First-principles data

Formula & Space group & Theory & Result \\
\hline
YRuGeSi & P2_1/m & r²SCAN & G-modulus 57.0 GPa; Young's modulus E 149 GPa; Poisson's ratio 0.31; mass density 6.61 g/cm^3; B 128 GPa; elastic anisotropy (universal index) 1.1 \\
ScHf3Ge4 & Pm & r²SCAN & interband imaginary permittivity ε″ at 0.5 eV 32; interband imaginary permittivity ε″ at 0.75 eV 34; interband imaginary permittivity ε″ at 1 eV 31; interband imaginary permittivity ε″ at 1.25 eV 27; interband imaginary permittivity ε″ at 1.5 eV 24; interband imaginary permittivity ε″ at 2 eV 19 \\